{"compound": "Mg5Au4Ga4", "space_group": "I4/m", "method": "DFT (r2SCAN)", "heat of formation [eV per atom]": -0.36}
{"compound": "BaRuAs", "space_group": "P4/nmm", "method": "hybrid DFT (HSE06)", "lowest q = 0 optical phonon frequency ν_opt (minus sign if imaginary) [cm^-1]": 63.17}
{"compound": "KScGa2O2N2", "space_group": "R-3m", "system": "temperature: 300", "method": "Boltzmann equation in PET-MAD, on a structure that the potential relaxed and DFT didn't", "Tr(κL)/3 at room temperature (BTE, ML interatomic potential) [W/(m·K)]": 18.81, "MLIP-BTE lattice thermal conductivity κL in the best-conducting direction at room temperature [W/(m·K)]": 24.89, "lowest principal lattice thermal conductivity (LTC) at room temperature from a phonon BTE calculation with a machine learning potential (MLP) [W/(m·K)]": 6.64, "highest-to-lowest directional ratio of lattice thermal conductivity κl at room temperature obtained by solving the BTE with a machine learning potential (MLP)": 3.75, "average isotopically pure lattice thermal conductivity at room temperature (BTE, machine-learning potential) [W/(m·K)]": 19.26, "average phonon linewidth-to-frequency ratio at room temperature from the Boltzmann transport equation with a machine-learned interatomic potential [%]": 1.27}
{"compound": "K3Sm(PO4)2", "space_group": "P2_1/m", "system": "oxygen vacancy (V_O), on the 2e position, fractional coordinates 0.94, 0.25, 0.9", "method": "r2SCAN with HSE06 band edges", "remark": "further charges may be stable; By its imaginary polar vibration the perfect crystal would distort at 0 K, and these numbers are for the undistorted form; 4f levels left out", "charge-state transition level (2+/+) referenced to the VBM [eV]": 1.83, "charge-state transition level (2+/+) under the CBM [eV]": 5.00, "charge-state transition level (+/0) referenced to the VBM [eV]": 2.70, "charge-state transition level (+/0) under the CBM [eV]": 4.13}
{"compound": "Rh4CuGa5", "space_group": "P4/mmm", "method": "DFT (r2SCAN)", "mean imaginary dielectric constant ε₂ due to interband transitions at wavelengths of 800 to 2500 nm": 37}
{"compound": "Sr2C3", "space_group": "Fdd2", "system": "holes", "method": "r2SCAN + SOC", "remark": "The undoped crystal's own electrons and holes change the coefficient by 10 μV/K or more up to 10¹⁸ per cm³ at 900 K, and the second set's often at heavier doping and lower temperature too. Those values hang on the gap, and on giving electrons and holes the same relaxation time. r2SCAN usually makes a gap too narrow. HSE06 gives these bands a gap of 1.70 eV", "Seebeck coefficient at 900 K and a carrier concentration of 1e+18 cm⁻³ [μV K⁻¹]": 707, "Seebeck coefficient at 900 K and a carrier concentration of 1e+19 cm⁻³ [μV K⁻¹]": 531, "Seebeck coefficient at 900 K and a carrier concentration of 1e+20 cm⁻³ [μV K⁻¹]": 335, "Seebeck coefficient at 900 K and a carrier concentration of 1e+21 cm⁻³ [μV K⁻¹]": 153}
{"compound": "Ca2Ga1.786Al0.214O5", "space_group": "Ima2", "system": "substitutionally disordered alloy", "method": "hybrid DFT (HSE06)", "calculated band-gap energy [eV]": 4.19}
{"compound": "WAs2 (tungsten diarsenide)", "space_group": "P6_3/mmc", "method": "DFT (PBEsol)", "bulk modulus B [GPa]": 118}
{"compound": "In3AsSe6", "space_group": "P-1", "system": "nitrogen incorporated on the selenium sublattice (N_Se), Wyckoff 2i, at 0.29 0.34 0.86 in direct coordinates", "method": "r2SCAN+rVV10 with HSE06 band edges", "remark": "further charges may be stable", "emission FWHM at room temperature for electron capture in charge state 0 [eV]": 0.44}
{"compound": "Cs2Na2OAt2", "space_group": "I4/mmm", "method": "SG4", "lowest q = 0 optical phonon frequency ν_opt (minus sign if imaginary) [cm^-1]": -34.51}
{"compound": "HfVAu4", "space_group": "P4/mmm", "method": "DFT (r2SCAN)", "DOS at the Fermi level [per eV per atom]": 0.37}
{"compound": "ordered AuSb0.5As0.5", "space_group": "R-3m", "method": "DFT (r2SCAN)", "remark": "metallic, and in good metals electrons carry most of the heat", "B/G": 4.11, "longitudinal elastic wave velocity (vl) [km/s]": 3.43, "transverse speed of sound [km/s]": 1.47, "average elastic wave velocity vm [km/s]": 1.66, "Debye characteristic temperature [K]": 178, "minimum phonon thermal conductivity [W/(m·K)]": 0.46}